Computed values

1. orthorhombic Nb2Tl5S4Br9 [Immm], substitutional zirconium impurity at the niobium site: the study of a defect (r²SCAN+rVV10, along one configuration coordinate) defect's Huang-Rhys factor 21.9, room-temperature width of the acceptor's emission band 0.42 eV